Calculated properties

With PET-OMAD-S (machine-learned potential), we obtain for orthorhombic Cd3Hg2Se5 (cadmium mercury selenide) (space group Imm2) a unit-cell volume of 567.9 Å³ and a number of formula units Z of 2.